tetragonal KRb3Ag4Se4 (potassium rubidium silver selenide) (I4mm) was studied in MACE-MPA-0 (machine-learned potential), where its frequency of the lowest Γ-point optical mode (negative values denote imaginary frequencies) equals 34.59 1/cm.
Within SevenNet-l3i5 (machine-learned potential), InGa<sub>2</sub>Al<sub>2</sub>N<sub>5</sub> (R3m, rhombohedral) is found to have a frequency of the lowest Γ-point optical mode (negative values denote imaginary frequencies) of 72.25 1/cm.
Ge<sub>3</sub>S<sub>5</sub>Se (Cm, monoclinic) (biaxial ε<sub>∥</sub> = +3%, (001) plane) was studied in r2SCAN+rVV10, where its frequency of the lowest Γ-point optical mode (negative values denote imaginary frequencies) equals 76.69 1/cm.
Within MACE-MPA-0 (machine-learned potential), GaBP<sub>2</sub> (P-4m2, tetragonal) is found to have a frequency of the lowest Γ-point optical mode (negative values denote imaginary frequencies) of 149.7 1/cm.
CaFe2Al3 (P4/mmm) (+1.12% shear strain between [110] and [001]) was studied in MACE-MPA-0 (machine-learned potential), where its frequency of the lowest Γ-point optical mode (negative values denote imaginary frequencies) equals 122.9 1/cm.
Within DFT-PBEsol, B1 CdS (under uniaxial strain of +1.5% in the [001] direction) is found to have a frequency of the lowest Γ-point optical mode (negative values denote imaginary frequencies) of 108.1 1/cm.
Within hybrid DFT (HSE06), Mg<sub>4</sub>LaY (F-43m, cubic) is found to have a frequency of the lowest Γ-point optical mode (negative values denote imaginary frequencies) of 74.19 1/cm.
Within DFT (r2SCAN), YIn<sub>2</sub>Ga<sub>2</sub> (I4/mmm, tetragonal) is found to have a frequency of the lowest Γ-point optical mode (negative values denote imaginary frequencies) of -48.97 1/cm.
Li<sub>4</sub>HF<sub>3</sub> (Pm-3m, cubic) (sheared by +1.5% between the [110] and [001] axes) was studied in DFT (r2SCAN), where its frequency of the lowest Γ-point optical mode (negative values denote imaginary frequencies) equals 245.2 1/cm, its ⟨ε<sub>∞</sub>⟩ equals 2.226 and its n<sub>avg</sub> (long-wavelength limit, mean over directions) equals 1.492.
Within PET-OMAD-S (machine-learned potential), Cd<sub>2</sub>STe (Pmn2<sub>1</sub>, orthorhombic) (at 2 GPa) is found to have a frequency of the lowest Γ-point optical mode (negative values denote imaginary frequencies) of 25.67 1/cm.
RhPt (I4<sub>1</sub>/amd, tetragonal) was studied in DFT-PBEsol, where its frequency of the lowest Γ-point optical mode (negative values denote imaginary frequencies) equals 130.1 1/cm.
CdHg<sub>2</sub>STe<sub>2</sub> (P3m1, trigonal) was studied in DFT (r2SCAN), where its frequency of the lowest Γ-point optical mode (negative values denote imaginary frequencies) equals 17.82 1/cm.
Zn<sub>2</sub>SSe (I-42d, tetragonal) was studied in hybrid DFT (HSE06), where its frequency of the lowest Γ-point optical mode (negative values denote imaginary frequencies) equals 80.37 1/cm.
CsLiZnF<sub>6</sub> (P312, trigonal) (fixed CsLiHgF<sub>6</sub> cell) was studied in PET-MAD-S 1.6 (machine-learned potential), where its frequency of the lowest Γ-point optical mode (negative values denote imaginary frequencies) equals 48.91 1/cm.
Within EAM (force field), Ta<sub>5</sub>Fe (P4/mmm, tetragonal) (biaxial ε<sub>∥</sub> = +1.2%, (100) plane) is found to have a frequency of the lowest Γ-point optical mode (negative values denote imaginary frequencies) of 64.06 1/cm.
Within DFT-PBEsol, rhombohedral BaTiO<sub>3</sub> (R3m, rhombohedral) (biaxial ε<sub>∥</sub> = +0.8%, (11-20) plane) is found to have a frequency of the lowest Γ-point optical mode (negative values denote imaginary frequencies) of 156.5 1/cm, a ⟨ε<sub>∞</sub>⟩ of 5.877 and a n<sub>avg</sub> (long-wavelength limit, mean over directions) of 2.424. As measured, unstrained BaTiO3 (P4mm) has an electronic permittivity of 5.4. As measured, unstrained BaTiO3 (phase not stated) has a refractive index of 2.4 (single crystal, at 589 nm, described as isotropic).